Simulation summary

r2SCAN+rVV10 gives PtIrTe3 [R-3m] a Drude plasma energy ħΩ_p of 4.46 eV, a root mean square (RMS) electron velocity on the Fermi surface of 5.95 ×10⁵ m/s, a ρ0λ product of 15.7 ×10⁻¹⁶ Ω m², a smallest intraband plasma frequency of 3.01 eV, a highest plasma frequency ωp in any direction of 5.04 eV and a ρλ product along the best axis of 12.4 ×10⁻¹⁶ Ω m².

DFT-r2SCAN gives rhombohedral Ca4Au2Ge [R-3m] a Drude plasma energy ħΩ_p of 3.14 eV, a root mean square (RMS) electron velocity on the Fermi surface of 5.92 ×10⁵ m/s, a ρ0λ product of 30.7 ×10⁻¹⁶ Ω m², a smallest intraband plasma frequency of 3.07 eV, a highest plasma frequency ωp in any direction of 3.27 eV and a ρλ product along the best axis of 28.5 ×10⁻¹⁶ Ω m².

DFT-r2SCAN predicts that tetragonal GdCoOsSi2 [I-4m2] has a Drude plasma energy ħΩ_p of 4.03 eV, a root mean square (RMS) electron velocity on the Fermi surface of 5.19 ×10⁵ m/s, a ρ0λ product of 16.4 ×10⁻¹⁶ Ω m², a smallest intraband plasma frequency of 3.45 eV, a highest plasma frequency ωp in any direction of 5.00 eV and a ρλ product along the best axis of 11.0 ×10⁻¹⁶ Ω m².

r2SCAN+U gives orthorhombic Ag3CrF8 [C222] a Drude plasma energy ħΩ_p of 0.35 eV, a root mean square (RMS) electron velocity on the Fermi surface of 1.02 ×10⁵ m/s, a ρ0λ product of 461 ×10⁻¹⁶ Ω m², a smallest intraband plasma frequency of 0.12 eV, a highest plasma frequency ωp in any direction of 0.49 eV and a ρλ product along the best axis of 242 ×10⁻¹⁶ Ω m².

DFT-r2SCAN gives monoclinic Y4Ni2Ge4Bi [C2/m] a Drude plasma energy ħΩ_p of 2.42 eV, a root mean square (RMS) electron velocity on the Fermi surface of 3.58 ×10⁵ m/s, a ρ0λ product of 31.8 ×10⁻¹⁶ Ω m², a smallest intraband plasma frequency of 2.33 eV, a highest plasma frequency ωp in any direction of 2.57 eV and a ρλ product along the best axis of 28.4 ×10⁻¹⁶ Ω m².

r2SCAN+rVV10 predicts that orthorhombic Ba8Cu3In4N5 [Immm] has a Drude plasma energy ħΩ_p of 2.24 eV, a root mean square (RMS) electron velocity on the Fermi surface of 4.34 ×10⁵ m/s, a ρ0λ product of 52.7 ×10⁻¹⁶ Ω m², a smallest intraband plasma frequency of 0.63 eV, a highest plasma frequency ωp in any direction of 3.70 eV and a ρλ product along the best axis of 22.1 ×10⁻¹⁶ Ω m².

DFT-r2SCAN predicts that tetragonal NbNi8 [I4/mmm] has a Drude plasma energy ħΩ_p of 4.07 eV, a root mean square (RMS) electron velocity on the Fermi surface of 2.48 ×10⁵ m/s, a ρ0λ product of 9.22 ×10⁻¹⁶ Ω m², a smallest intraband plasma frequency of 3.97 eV, a highest plasma frequency ωp in any direction of 4.26 eV and a ρλ product along the best axis of 8.54 ×10⁻¹⁶ Ω m².

DFT-r2SCAN gives hexagonal La16Al13 [P-62m] a Drude plasma energy ħΩ_p of 1.20 eV, a root mean square (RMS) electron velocity on the Fermi surface of 1.50 ×10⁵ m/s, a ρ0λ product of 55.8 ×10⁻¹⁶ Ω m², a smallest intraband plasma frequency of 1.14 eV, a highest plasma frequency ωp in any direction of 1.32 eV and a ρλ product along the best axis of 47.1 ×10⁻¹⁶ Ω m².

DFT-r2SCAN gives tetragonal CaIr2Al2 [P4/nmm] a Drude plasma energy ħΩ_p of 3.83 eV, a root mean square (RMS) electron velocity on the Fermi surface of 5.57 ×10⁵ m/s, a ρ0λ product of 19.9 ×10⁻¹⁶ Ω m², a smallest intraband plasma frequency of 2.41 eV, a highest plasma frequency ωp in any direction of 4.36 eV and a ρλ product along the best axis of 15.5 ×10⁻¹⁶ Ω m².

DFT-r2SCAN predicts that tetragonal SrCuGe [I41md] has a Drude plasma energy ħΩ_p of 3.77 eV, a root mean square (RMS) electron velocity on the Fermi surface of 5.44 ×10⁵ m/s, a ρ0λ product of 19.4 ×10⁻¹⁶ Ω m², a smallest intraband plasma frequency of 3.68 eV, a highest plasma frequency ωp in any direction of 3.94 eV and a ρλ product along the best axis of 18.7 ×10⁻¹⁶ Ω m².

DFT-r2SCAN predicts that Ca2Pt7Al12 [P-6] has a Drude plasma energy ħΩ_p of 3.75 eV, a root mean square (RMS) electron velocity on the Fermi surface of 5.20 ×10⁵ m/s, a ρ0λ product of 19.6 ×10⁻¹⁶ Ω m², a smallest intraband plasma frequency of 2.51 eV, a highest plasma frequency ωp in any direction of 5.44 eV and a ρλ product along the best axis of 10.2 ×10⁻¹⁶ Ω m².

DFT-r2SCAN gives orthorhombic Ca7SnGe2N2 [Cmmm] a Drude plasma energy ħΩ_p of 1.93 eV, a root mean square (RMS) electron velocity on the Fermi surface of 3.99 ×10⁵ m/s, a ρ0λ product of 58.2 ×10⁻¹⁶ Ω m², a smallest intraband plasma frequency of 0.52 eV, a highest plasma frequency ωp in any direction of 2.72 eV and a ρλ product along the best axis of 30.7 ×10⁻¹⁶ Ω m².

DFT-r2SCAN gives tetragonal Ni2CuAl3 [P4/mmm] a Drude plasma energy ħΩ_p of 6.53 eV, a root mean square (RMS) electron velocity on the Fermi surface of 8.09 ×10⁵ m/s, a ρ0λ product of 9.76 ×10⁻¹⁶ Ω m², a smallest intraband plasma frequency of 5.57 eV, a highest plasma frequency ωp in any direction of 6.96 eV and a ρλ product along the best axis of 8.84 ×10⁻¹⁶ Ω m².

DFT-r2SCAN predicts that trigonal ZnAlB [P3m1] has a Drude plasma energy ħΩ_p of 6.64 eV, a root mean square (RMS) electron velocity on the Fermi surface of 10.5 ×10⁵ m/s, a ρ0λ product of 13.0 ×10⁻¹⁶ Ω m², a smallest intraband plasma frequency of 4.98 eV, a highest plasma frequency ωp in any direction of 7.34 eV and a ρλ product along the best axis of 11.3 ×10⁻¹⁶ Ω m².

DFT-r2SCAN gives hexagonal ScNi2Ga3 [P6/mmm] a Drude plasma energy ħΩ_p of 4.85 eV, a root mean square (RMS) electron velocity on the Fermi surface of 5.65 ×10⁵ m/s, a ρ0λ product of 12.7 ×10⁻¹⁶ Ω m², a smallest intraband plasma frequency of 4.72 eV, a highest plasma frequency ωp in any direction of 5.10 eV and a ρλ product along the best axis of 12.0 ×10⁻¹⁶ Ω m².

r2SCAN+rVV10 predicts that orthorhombic Ta2P3Se8 [Pbam] has a Drude plasma energy ħΩ_p of 2.91 eV, a root mean square (RMS) electron velocity on the Fermi surface of 5.17 ×10⁵ m/s, a ρ0λ product of 33.0 ×10⁻¹⁶ Ω m², a smallest intraband plasma frequency of 1.12 eV, a highest plasma frequency ωp in any direction of 4.73 eV and a ρλ product along the best axis of 13.5 ×10⁻¹⁶ Ω m².

DFT-r2SCAN predicts that monoclinic Ag2Ga4Al3 [C2/m] has a Drude plasma energy ħΩ_p of 6.58 eV, a root mean square (RMS) electron velocity on the Fermi surface of 9.99 ×10⁵ m/s, a ρ0λ product of 12.2 ×10⁻¹⁶ Ω m², a smallest intraband plasma frequency of 5.28 eV, a highest plasma frequency ωp in any direction of 7.35 eV and a ρλ product along the best axis of 10.6 ×10⁻¹⁶ Ω m².

DFT-r2SCAN gives hexagonal Fe6ZnGe6 [P6/mmm] a Drude plasma energy ħΩ_p of 2.33 eV, a root mean square (RMS) electron velocity on the Fermi surface of 2.80 ×10⁵ m/s, a ρ0λ product of 31.1 ×10⁻¹⁶ Ω m², a smallest intraband plasma frequency of 1.73 eV, a highest plasma frequency ωp in any direction of 2.58 eV and a ρλ product along the best axis of 27.8 ×10⁻¹⁶ Ω m².

DFT-r2SCAN predicts that tetragonal Ta4Ru5Sn [P4/mmm] has a Drude plasma energy ħΩ_p of 4.07 eV, a root mean square (RMS) electron velocity on the Fermi surface of 3.61 ×10⁵ m/s, a ρ0λ product of 11.7 ×10⁻¹⁶ Ω m², a smallest intraband plasma frequency of 1.63 eV, a highest plasma frequency ωp in any direction of 4.85 eV and a ρλ product along the best axis of 8.42 ×10⁻¹⁶ Ω m².

DFT-r2SCAN predicts that monoclinic AgInSn [Cm] has a Drude plasma energy ħΩ_p of 5.42 eV, a root mean square (RMS) electron velocity on the Fermi surface of 9.72 ×10⁵ m/s, a ρ0λ product of 17.3 ×10⁻¹⁶ Ω m², a smallest intraband plasma frequency of 4.17 eV, a highest plasma frequency ωp in any direction of 5.96 eV and a ρλ product along the best axis of 14.3 ×10⁻¹⁶ Ω m².

DFT-r2SCAN predicts that tetragonal Sr2Pt3Ga4Sn [P-4m2] has a Drude plasma energy ħΩ_p of 4.71 eV, a root mean square (RMS) electron velocity on the Fermi surface of 6.18 ×10⁵ m/s, a ρ0λ product of 14.1 ×10⁻¹⁶ Ω m², a smallest intraband plasma frequency of 2.65 eV, a highest plasma frequency ωp in any direction of 5.45 eV and a ρλ product along the best axis of 10.5 ×10⁻¹⁶ Ω m².

DFT-r2SCAN predicts that hexagonal Y3IrPd2Al3 [P-62m] has a Drude plasma energy ħΩ_p of 3.30 eV, a root mean square (RMS) electron velocity on the Fermi surface of 3.93 ×10⁵ m/s, a ρ0λ product of 18.4 ×10⁻¹⁶ Ω m², a smallest intraband plasma frequency of 2.52 eV, a highest plasma frequency ωp in any direction of 4.48 eV and a ρλ product along the best axis of 10.3 ×10⁻¹⁶ Ω m².

DFT-r2SCAN gives orthorhombic SrCaRh2Zn [Imm2] a Drude plasma energy ħΩ_p of 3.56 eV, a root mean square (RMS) electron velocity on the Fermi surface of 5.10 ×10⁵ m/s, a ρ0λ product of 20.9 ×10⁻¹⁶ Ω m², a smallest intraband plasma frequency of 2.90 eV, a highest plasma frequency ωp in any direction of 4.03 eV and a ρλ product along the best axis of 16.9 ×10⁻¹⁶ Ω m².

DFT-r2SCAN predicts that tetragonal W2FeB2 [P4/mbm] has a Drude plasma energy ħΩ_p of 4.20 eV, a root mean square (RMS) electron velocity on the Fermi surface of 4.51 ×10⁵ m/s, a ρ0λ product of 13.3 ×10⁻¹⁶ Ω m², a smallest intraband plasma frequency of 3.94 eV, a highest plasma frequency ωp in any direction of 4.33 eV and a ρλ product along the best axis of 12.8 ×10⁻¹⁶ Ω m².